DFT results

Crystal, Space group, Functional, Result
MgRuPd2, P4/mmm, PET-OMat-S (machine-learned potential), cell volume 61.05 Å³; number of formula units Z 1
Mn2HfSe4, P4122, r2SCAN+rVV10, cell volume V (Z = 4) 662.8 Å³
HfMn2As2, I4/mmm, HSE, volume of the unit cell 145.1 Å³; number of atoms in the cell 10
LuCoI, P-3m1, r2SCAN+rVV10, unit cell volume 151.3 Å³; number of atoms in the cell 6; volume per atom 25.21 Å³
InAl3N4, P3m1, GGA-PBEsol, unit cell volume (8 atoms) 93.18 Å³
Pd3Au3Ag3InSn5, R3, PET-OMat-S (machine-learned potential), "cell volume (hexagonal axes, Z = 3) 951.4 Å³"
eta-AuSn4, Ccce, GGA-PBE, volume of the conventional unit cell 527.2 Å³; number of formula units Z 4
In4PAs2Sb, R3m, GFN1-xTB (tight binding), cell volume V (hexagonal axes) 698.6 Å³; number of atoms in the cell 24
WC-type MoN, P-6m2, TPSS, unit cell volume 20.39 Å³; number of formula units Z 1
CoCu2, P-3m1, GGA-PBEsol, volume of the unit cell 32.98 Å³; number of atoms in the cell 3; volume per atom 10.99 Å³
La3Ni2PtAl3, P-62m, r²SCAN, cell volume (Z = 1) 185.8 Å³
hcp Mg, P63/mmc, DFT-LDA, cell volume 43.26 Å³; number of atoms in the cell 2; volume per atom 21.63 Å³
Ti3AlC2N2, P3m1, GGA-PBEsol, unit cell volume 89.09 Å³; number of atoms in the cell 8; volume per atom 11.14 Å³
MgCd2ZnS4, P3m1, r²SCAN, unit-cell volume (8 atoms) 186.1 Å³
YNbO4, P21/c, MACE-MPA-0 (machine-learned potential), volume of the conventional unit cell (12 atoms) 163.5 Å³; volume per atom 13.63 Å³
CuAgSe4O10, P-1, SevenNet-0+D3(BJ) (machine-learned potential), unit-cell volume (Z = 1) 239.4 Å³
MgCd3Hg2S6, P3m1, HISS+SOC, conventional cell volume 296.0 Å³; number of atoms in the cell 12
NbFeSb, F-43m, r2SCAN+D3, conventional cell volume (12 atoms) 205.1 Å³
TiTa2V5C4, P3m1, MACE-MPA-0 (machine-learned potential), unit cell volume (Z = 1) 143.0 Å³; volume per atom 11.91 Å³
Ba2CdBi2, Cmc21, PBE0, cell volume (20 atoms) 802.9 Å³
TeO3, R-3c, CHGNet 0.3.0 (machine-learned potential), conventional cell volume (hexagonal axes) 287.6 Å³; number of atoms in the cell 24
rock-salt ScSb, Fm-3m, GGA-PBE, volume of the conventional unit cell 204.0 Å³; number of formula units Z 4
RhPt3, P4/mmm, GGA-PBEsol, unit cell volume (Z = 1) 58.60 Å³
Ca3AgHg2Pb3, P-6m2, r²SCAN, unit cell volume (9 atoms) 247.0 Å³
BaAlBO3F2, P-62c, r²SCAN, volume of the unit cell (16 atoms) 193.8 Å³
Ga2PAs, Cm, HSE, volume of the unit cell 519.0 Å³; number of atoms in the cell 24
RaBaN2H2, P4mm, GGA-PBEsol, volume of the unit cell (6 atoms) 106.0 Å³
Li5BO4, I41/amd, r2SCAN+rVV10, conventional cell volume (40 atoms) 314.0 Å³
BiMgCdAlTe2, P3m1, r2SCAN+rVV10, volume of the conventional unit cell (Z = 1) 199.1 Å³; volume per atom 33.19 Å³
Sb2S2Se, R3m, PET-OMAD-S+D3(BJ) (machine-learned potential), "unit cell volume (hexagonal axes, 15 atoms) 347.0 Å³"
scheelite-type AgReO4, -, r²SCAN, volume of the conventional unit cell (Z = 4) 333.4 Å³; volume per atom 13.89 Å³
RbNaPb2SbAs, Cm, GGA-PBEsol, unit cell volume (24 atoms) 804.5 Å³